| Compound | Symmetry | System | Functional | Curie temperature from energy mapping [K] |
|---|---|---|---|---|
| Fe3GaO6 | Pna21 | transition: Curie | r²SCAN+U fit to orders, Monte Carlo | 332 |